compound & space group & case & theory & gadolinium isomer shift δIS (rel. to source in SmPd3 matrix) [mm/s] & gadolinium nuclear quadrupole coupling e²Qq [mm/s] & EFG Vzz (Gd) [×10²¹ V/m²] & η of the EFG at Gd \\
\hline
OsGdLi4O6 & C2, monoclinic & 155Gd nuclear gamma resonance (NGR) spectrum & r²SCAN & 0.44 & 6.33 & 14.4 & 0.11 \\
Sc2Gd2Ge2C & I4/mmm, tetragonal & 155Gd nuclear gamma resonance (NGR) spectrum & r²SCAN & 0.47 & -7.24 & -16.5 & 0.01 \\